Simulation summary

r²SCAN predicts that a BeGe$_{2}$N$_{4}$Zn(1 0 0) slab [Pc, No. 7] (remark: from the mean of two faces 0.6 eV apart) has a surface ionization energy (IE) calculated with a semilocal XC functional of 6.27 eV and a depth of the conduction band minimum below the vacuum level in semilocal DFT of 3.16 eV.
r²SCAN+rVV10 predicts that a CrGeO$_{5}$(0 0 1) slab [P4/n, No. 85] has a surface ionization energy (IE) calculated with a semilocal XC functional of 8.34 eV and a depth of the conduction band minimum below the vacuum level in semilocal DFT of 7.25 eV.
r²SCAN gives the (20-1) surface of Cs2RbPb4CuF12 [C2/m] (remark: about 0.4 eV less on a face of like energy; a learned potential puts a cut that couldn't be used 0.18 J/m² lower) a surface ionization energy (IE) calculated with a semilocal XC functional of 4.85 eV and a depth of the conduction band minimum below the vacuum level in semilocal DFT of 1.96 eV.
r²SCAN+rVV10 predicts that a Ca$_{2}$HInOS$_{3}$(0001) slab [R-3m, No. 166] has a surface ionization energy (IE) calculated with a semilocal XC functional of 7.18 eV and a depth of the conduction band minimum below the vacuum level in semilocal DFT of 4.82 eV.